DFT results

## Sn3Se2S4 (space group P-3m1), temperature: 300
r2SCAN+rVV10 results
r2SCAN Boltzmann-transport lattice thermal conductivity κl along the best-conducting direction at 300 K: 12.10 W m-1 K-1
direction-averaged phonon thermal conductivity of the isotopically pure crystal at 300 K from the Boltzmann transport equation with r2SCAN: 8.40 W m-1 K-1
four-phonon (4ph) share of scattering among the phonons responsible for heat transport at 300 K from the Peierls–Boltzmann equation in r2SCAN: 5 %
Λ50 at 300 K (phonon BTE, r2SCAN): 43.7 nm

## rhombohedral barium metatitanate, temperature: 300, grain: 20
r²SCAN results
r2SCAN Boltzmann-transport lattice thermal conductivity κl along the best-conducting direction at 300 K: 7.32 W m-1 K-1
r2SCAN BTE phonon thermal conductivity κph in the direction of poorest heat conduction at 300 K: 7.22 W m-1 K-1
r2SCAN Boltzmann-transport lattice thermal conductivity anisotropy (highest/lowest direction) at 300 K: 1.01
direction-averaged phonon thermal conductivity of the isotopically pure crystal at 300 K from the Boltzmann transport equation with r2SCAN: 7.32 W m-1 K-1
mean ratio of phonon line width to phonon frequency at 300 K (DFT-BTE, r2SCAN): 2.5 %
proportion of κL due to wave-like phonon tunnelling at 300 K (Boltzmann equation, r2SCAN): 5 %